At the r2SCAN with HSE06 band edges level, a film of Pt2Ga3 on ZnO(10-10) (remark: this method failed its lab check) shows a Schottky barrier height for electrons of -0.01 eV and a Schottky barrier height for holes of 2.51 eV.